Task: estimate the LDA result for As2O2Se (I4/mmm).
Answer: volume of the unit cell (10 atoms) 140.9 Å³ and volume per atom 14.09 Å³